DFT results

tetragonal K5Te3 (I4/m), free holes by r2SCAN + SOC (remark: The undoped crystal's own electrons and holes change the coefficient by 10 μV/K or more up to 10¹⁹ per cm³ at 300 K, up to 10²¹ at 600 K and up to 10²¹ at 900 K, and the second set's often at heavier doping and lower temperature too. Those values, of which some even have their sign reversed, hang on the gap, and on giving electrons and holes the same relaxation time. r2SCAN usually makes a gap too narrow. HSE06 gives these bands a gap of 0.75 eV; The holes are so heavy that they may hop rather than move in bands, which the calculation assumes) -> highest power factor over relaxation time (300 K) 4.6 ×10¹⁰ W/(m K² s), highest power factor over relaxation time (600 K) 4.0 ×10¹⁰ W/(m K² s), highest power factor over relaxation time (900 K) 0.0063 ×10¹⁰ W/(m K² s)
triclinic C10H20N4O4S (P-1) by r2SCAN + SOC -> valence spin splitting 0.00 meV, valence spin splitting coefficient α 0.00 eV Å, conduction spin splitting 0.00 meV, conduction spin splitting coefficient α 0.00 eV Å
Zn3N2 (R-3m) by r2SCAN meta-GGA -> density 5.75 g/cm³, cohesive energy 2.82 eV/atom [experimental value: Zn3N2 (cubic, Ia-3): density 6.22 g/cm³ (298 K)]
MgHfZn (P4/nmm) by MACE-MPA-0 (machine-learned potential) (remark: doubtful: it relaxed to a cell whose proportions differ from the given one's by over 8%) -> formation energy -0.13 eV per atom